SrAg3In9 (C2/m) by DFT-r2SCAN → bulk modulus K 50 GPa
Ta6S (P-1), neutral Ta vacancy, site 2i at 0.0 0.37 0.29, Ta-rich by DFT-r2SCAN → formation energy without structural relaxation 3.25 eV, ΔM_tot 0.0 μ_B
FeTaO4 (P21/c) by r²SCAN+U → ΔHf -2.56 eV/atom
Ca2YNbO6 (P21/c), conduction electrons by r²SCAN with spin–orbit coupling → thermoelectric power at 300 K and a carrier density of 1e+18 cm⁻³ -539 μV/K, thermoelectric power at 300 K and a carrier density of 1e+19 cm⁻³ -345 μV/K, thermoelectric power at 300 K and a carrier density of 1e+20 cm⁻³ -190 μV/K, thermoelectric power at 300 K and a carrier density of 1e+21 cm⁻³ -108 μV/K
C18H20Cu2I2N2O4S2(1-11) slab (P-1), top layer a half-occupied layer of H2I2, then H by r²SCAN+rVV10 → direction-averaged surface stress (tensile positive) -0.1 N/m
HfGa2/Ge(001) stack by r²SCAN with HSE06 band edges (remark: this method failed its lab check) → n-type Schottky barrier 0.32 eV, p-type Schottky barrier 0.33 eV
YInSn (P3m1) by DFT-r2SCAN → EFG Vzz (Sn) 1.79 ×10²¹ V/m², (Vxx − Vyy)/Vzz at the Sn site 0.00
BaPtAu4 (Cmmm), P = 2 GPa by DFT-HSE06 → N(E) within ~0.2 eV of EF 0.256 states/eV per atom
melt-quenched amorphous Hf0.89Si0.06Ta0.05O2.02 by r²SCAN+rVV10 (remark: a learned potential made the glass) → specific mass 8.99 g/cc
KTlZrTe3 (P21/m) by r²SCAN+rVV10 → convex hull distance ΔE_hull 0.0 meV/atom, energy of cohesion 3.77 eV/atom, volumetric mass density 5.88 g/cc, DFT+SOC formation energy -0.946 eV/atom
Tl4SBrF (P21/m) by r²SCAN+rVV10 → per-atom electron population of the occupied Br(4p) states 5.4, VBM-referenced center of mass of the occupied Br 4p partial DOS -2.44 eV, per-atom electron population of the occupied F(2p) states 5.6, VBM-referenced center of mass of the occupied F 2p partial DOS -4.63 eV
BaWF8 (Pmmn) by DFT-r2SCAN → volumetric mass density 6.05 g/cc, energy above the lowest-energy combination of other phases -46 meV/atom, energy of cohesion 5.03 eV/atom